First-principles data

wolframite indium niobate | r²SCAN+rVV10 | calculated density: 6.27 g/cm³ | energy above the lowest-energy combination of other phases: -58 meV/atom | cohesive energy per atom: 6.03 eV per atom
ScRh2Ga4 intermetallic in R-3m, #166 | r2SCAN | calculated density: 7.899 g/cm³ | mean NN distance: 2.546 Å | lattice parameter a: 4.316 Å | c lattice constant: 20.70 Å | mean bond length between the Rh site and its 11 nearest neighbours: 2.737 Å
Ir8Zn4GaSi3 (iridium zinc gallium silicide) in P1, #1 | r2SCAN | calculated density: 15.26 g/cm³ | energy above the lowest-energy combination of other phases: 31 meV/atom | cohesive energy per atom: 5.46 eV per atom | DOS at EF: 0.16 per eV per atom
melt-quenched amorphous germanium-arsenic-antimony-tellurium (14 at.% Ge, 8 at.% As, 14 at.% Sb and 64 at.% Te) | r²SCAN+rVV10 (remark: a learned potential made the glass) | mass density (ρ): 5.585 g/cm³ | modulus of elasticity: 20.465 GPa | average coordination number: 2.643 | bond length averaged over all bonds: 2.764 Å | E_form: 0.048 eV per atom
Mg5Al6O14 (magnesium aluminum oxide) in Pmma, #51 | r2SCAN | calculated density: 3.57 g/cm³ | energy above the lowest-energy combination of other phases: 44 meV/atom | cohesive energy per atom: 5.96 eV per atom
amorphous Si74Y26 oxide | r²SCAN+rVV10 (remark: a learned potential made the glass) | mass density (ρ): 3.00 g/cm³
FrCsAg2Te2 in P-3m1 | HSE06 | calculated density: 5.885 g/cm³ | mean NN distance: 3.204 Å | lattice parameter a: 4.861 Å | c lattice constant: 11.40 Å | mean bond length between the Cs site and its 12 nearest neighbours: 3.971 Å
FeTh5Se4 (iron thorium selenide) in C2/m, #12 | r2SCAN | calculated density: 9.66 g/cm³ | energy above the lowest-energy combination of other phases: 7 meV/atom | cohesive energy per atom: 5.84 eV per atom | DOS at EF: 0.73 per eV per atom
V4Mn3 in R-3m | r2SCAN | calculated density: 7.360 g/cm³ | mean NN distance: 2.456 Å | lattice parameter a: 4.053 Å | c lattice constant: 17.54 Å | mean bond length between the Mn site and its 8 nearest neighbours: 2.477 Å
melt-quenched amorphous Y16.4Hf16La9.7O31.9N26.1 | r²SCAN+rVV10 (remark: a learned potential made the glass) | mass density (ρ): 6.92 g/cm³
ordered ZrSe1.5S1.5 in Pm, #6 | r²SCAN+rVV10 | calculated density: 4.67 g/cm³ | energy above the lowest-energy combination of other phases: 50 meV/atom | cohesive energy per atom: 4.97 eV per atom
SrAgF4 (strontium silver fluoride) in I4/mcm, #140 | r2SCAN | calculated density: 4.89 g/cm³ | energy above the lowest-energy combination of other phases: -10 meV/atom | cohesive energy per atom: 4.15 eV per atom
U3O8 in P-62m | r2SCAN | calculated density: 8.44 g/cm³ | energy above the lowest-energy combination of other phases: 6 meV/atom | cohesive energy per atom: 6.99 eV per atom | DOS at EF: 0.52 per eV per atom [expt.: U3O8 (pitchblende): density 8300 kg/m³ (298 K)]
BaCoSi2 (barium cobalt silicide) in Cmcm, #63 | r2SCAN | calculated density: 5.01 g/cm³ | energy above the lowest-energy combination of other phases: 295 meV/atom | cohesive energy per atom: 4.24 eV per atom | DOS at EF: 0.45 per eV per atom
melt-quenched amorphous Al26.4Y11Si3.3O52.8N6.5 | r²SCAN+rVV10 (remark: a learned potential made the glass) | mass density (ρ): 3.726 g/cm³ | modulus of elasticity: 135.683 GPa | mean cation coordination number: 4.877 | bond length averaged over all bonds: 1.981 Å | E_form: -3.152 eV per atom
melt-quenched amorphous In17.9Sn11W5.5O65.5 | r²SCAN+rVV10 (remark: a learned potential made the glass) | mass density (ρ): 6.803 g/cm³ | modulus of elasticity: 103.234 GPa | mean cation coordination number: 5.691 | bond length averaged over all bonds: 2.084 Å | E_form: -1.867 eV per atom
Ca2TiWO6 in P21/c | r²SCAN+U | calculated density: 5.83 g/cm³ | energy above the lowest-energy combination of other phases: 51 meV/atom
Cs2Ag2ZrSe4 (cesium silver zirconium selenide) in C222, #21 | HSE06 | calculated density: 4.982 g/cm³ | mean NN distance: 2.845 Å | lattice parameter a: 6.379 Å | cell parameter along the b axis: 14.61 Å | c lattice constant: 6.358 Å | mean bond length between the Ag site and its 4 nearest neighbours: 2.710 Å
melt-quenched amorphous Si18.5Al6.8Sc6.8Ti3.6O64.4 | a learned potential | mass density (ρ): 2.650 g/cm³ | number of atoms per unit volume: 72.317 atoms/nm³ | mean cation coordination number: 4.431
Pm8Al3N6 in P21/m | r2SCAN | calculated density: 6.94 g/cm³ | energy above the lowest-energy combination of other phases: 41 meV/atom | DOS at EF: 0.26 per eV per atom
ThSi2 (thorium disilicide) in P6/mmm, #191 | r2SCAN | calculated density: 7.81 g/cm³ | energy above the lowest-energy combination of other phases: -30 meV/atom | cohesive energy per atom: 5.72 eV per atom | DOS at EF: 0.43 per eV per atom [expt.: density 7.78 g/cm³ (β, hexagonal, theoretical (X-ray) density)]
amorphous As52Se48 | a learned potential | mass density (ρ): 4.282 g/cm³ | number of atoms per unit volume: 33.544 atoms/nm³ | average coordination number: 2.531
Ba2Au5Ga intermetallic in I4mm, #107 | r2SCAN | calculated density: 10.2 g/cm³
Ta11NiSi24 in C2 | r2SCAN | calculated density: 8.81 g/cm³ | energy above the lowest-energy combination of other phases: 60 meV/atom | cohesive energy per atom: 6.06 eV per atom | DOS at EF: 0.28 per eV per atom